Simulation summary

compound	space group	system	method	remark	result
PbGdAgS3 (lead gadolinium silver sulfide)	C2/m, no. 12	-	DFT-r2SCAN	-	magnitude of m_s(Gd) with SOC 6.93 μB
famatinite-type InGa3P4	I-42m, no. 121	-	DFT-HSE06	-	calculated max. energy gap near E_F 2.265 eV; calculated HOMO-LUMO energy gap ΔE_HL 2.265 eV
HfZrCSb	P6_3mc, no. 186	-	DFT-r2SCAN	-	interband imaginary permittivity ε″ at 0.5 eV 34; interband imaginary permittivity ε″ at 0.75 eV 35; interband imaginary permittivity ε″ at 1 eV 27; interband imaginary permittivity ε″ at 1.25 eV 23; interband imaginary permittivity ε″ at 1.5 eV 24; interband imaginary permittivity ε″ at 2 eV 18
CaTa2O6	P4/mmm	-	DFT-HSE06	-	lowest optical phonon frequency at Γ (imaginary shown as negative) 13.32 1/cm
AgZnSb (silver zinc antimonide)	Aem2, no. 39	-	DFT-HSE06	-	calculated E_gap 0.0 eV
Y2GaAl4Si	Amm2	-	SevenNet-l3i5 (machine-learned potential)	doubtful: it relaxed to a cell whose proportions differ from the given one's by over 8%; without LO-TO splitting	top zone-centre optical mode 310 1/cm
Ba2MgGa3Ge4 (barium magnesium gallium germanide)	P-4m2, no. 115	-	DFT-r2SCAN	-	magnitude of C_Q(Mg) 0.562 MHz; highest NQR transition frequency for Mg 0.169 MHz
cubic CdS(100) with an InP(100) overlayer, coincidence cell 2	-	-	r²SCAN+rVV10	-	shortest cross-interface distance d_min 2.50 Å
Ag2O3 (silver oxide)	Fdd2, no. 43	(100) plane strained biaxially by +1%	DFT-PBEsol	-	calculated E_gap 0.4 eV
TaNb8Mo7O32 (tantalum niobium molybdenum oxide)	Fmmm, no. 69	-	r²SCAN+U	-	density 6.10 g/cm^3; energy relative to competing phases 16 meV per atom; electronic DOS g(E_F) 0.15 per eV per atom
TeSe4	Cc	electrons	HSE06 with spin–orbit coupling	-	thermoelectric power at 300 K and a carrier density of 1e+18 cm⁻³ -620 μV/K; thermoelectric power at 300 K and a carrier density of 1e+19 cm⁻³ -422 μV/K; thermoelectric power at 300 K and a carrier density of 1e+20 cm⁻³ -228 μV/K; thermoelectric power at 300 K and a carrier density of 1e+21 cm⁻³ -65 μV/K
Sc-Zn compound ScZn3	Cmcm, no. 63	-	DFT-r2SCAN	-	E_f -0.4 eV/atom
YCu2ScTe4 (yttrium copper scandium telluride)	P2/m, no. 10	CB electrons	HSE06 with spin–orbit coupling	-	maximum PF/τ at 300 K 14 ×10¹⁰ W/(m K² s); maximum PF/τ at 600 K 38 ×10¹⁰ W/(m K² s); maximum PF/τ at 900 K 61 ×10¹⁰ W/(m K² s)
CsCl-type IrAl	-	-	DFT-r2SCAN	-	ε′(633 nm) 1.8; imaginary relative permittivity (2nk) at 633 nm 15
RbSrPSe4	P2_1/m, no. 11	-	r²SCAN+rVV10	-	m_h* (∥ b) 0.37 m_0; effective hole mass m_h parallel to [10−1] 7.0 m_0; effective hole mass 18° away from the [101] direction 13 m_0
Mg2CoGe (magnesium cobalt germanide)	P6_3/mmc, no. 194	-	DFT-r2SCAN	-	Co 3d projected DOS at the Fermi level (states/eV per Co atom) 0.61; Ge 4s projected DOS at the Fermi level (states/eV per Ge atom) 0.027; Ge 4p projected DOS at the Fermi level (states/eV per Ge atom) 0.27
NbH2 contact on 6H-SiC(000-1)	-	-	DFT-r2SCAN	-	interface energy E_int 1.36 J/m2
CoNi3Si8	Pm-3m	-	DFT-r2SCAN	-	average on-site force constant of Co 280 N/m; average on-site force constant of Ni 227 N/m; average on-site force constant of Si 186 N/m
Y-Co-Ga-Sn compound Y3CoGa3Sn2	P-62m, no. 189	-	DFT-r2SCAN	-	B_0 71 GPa
CaIr2ZnSi (calcium iridium zinc silicide)	P4/nmm, no. 129	-	DFT-r2SCAN	-	volume per atom 17 Å³ per atom
Li-Zr-Ni-Ga compound LiZrNiGa	F-43m, no. 216	temperature: 300 K	DFT-r2SCAN	-	lattice thermal conductivity 21 W/m-K; isotopically pure lattice thermal conductivity 26 W/m-K; lattice contribution to the thermal conductivity with 100 nm grains 14 W/m-K; phononic thermal diffusivity 8.1 mm²/s; C_V 2.61 MJ/(m³ K); heat-capacity-weighted anharmonic linewidth-to-frequency ratio in percent 0.25
Sr3ZnSb2O9	P-3m1, no. 164	-	HLE17	-	calculated lowest direct bandgap 1.141 eV
Ir-Cu-Al compound IrCuAl2	Cmme, no. 67	-	DFT-r2SCAN	-	average on-site force constant of Ir 204 N/m; average on-site force constant of Cu 110 N/m; average on-site force constant of Al 168 N/m
AgCuF5 (silver copper fluoride)	Cmcm, no. 63	-	r²SCAN+rVV10	-	d ln μ/d ln V of the magnetic moment μ 0.15; bulk modulus (K) 38.7 GPa
Fr2PbF4 (francium lead fluoride)	I4/mmm, no. 139	-	DFT-r2SCAN	-	in-plane (ab) electron effective mass 0.54 m_0; effective electron mass in the c direction 1.7 m_0
CsMnGa2(PO4)3·2H2O	C2/c, no. 15	-	r²SCAN+U	-	constant-volume specific heat capacity at 298 K 0.596 kJ/(kg K)
Ta2Ru5As (tantalum ruthenium arsenide)	Pbam, no. 55	-	PET-MAD-S 1.6 (machine-learned potential)	-	lowest optical phonon frequency at Γ (imaginary shown as negative) 73.02 1/cm
SrBi2Se4 (strontium bismuth selenide)	R-3m, no. 166	-	r²SCAN+rVV10	-	rms vibrational amplitude of strontium along a single axis at T = 0 K 0.043 Å; rms vibrational amplitude of bismuth along a single axis at T = 0 K 0.038 Å; rms vibrational amplitude of selenium along a single axis at T = 0 K 0.045 Å
a-(Al0.79B0.21)2O3	-	-	r²SCAN+rVV10	a learned potential made the glass	specific heat capacity in the harmonic approximation at 100 K 0.225 kJ/(kg K); specific heat capacity in the harmonic approximation at 150 K 0.400 kJ/(kg K); specific heat capacity in the harmonic approximation at 200 K 0.558 kJ/(kg K); specific heat capacity in the harmonic approximation at 250 K 0.691 kJ/(kg K); specific heat capacity in the harmonic approximation at 300 K 0.799 kJ/(kg K); specific heat capacity in the harmonic approximation at 400 K 0.953 kJ/(kg K)
La6Ge3TeSe2	C2/m, no. 12	-	r²SCAN+rVV10	-	E_f -1.6 eV/atom
RbAs2Cl8	C2/m	-	r²SCAN+rVV10	-	volume per atom 30 Å³ per atom
Nb-Zn-Al compound Nb2ZnAl3	P6_3/mmc, no. 194	-	DFT-r2SCAN	-	CIE 1976 lightness 77; a* 1; CIE 1976 b* coordinate 1; CIELAB chroma 2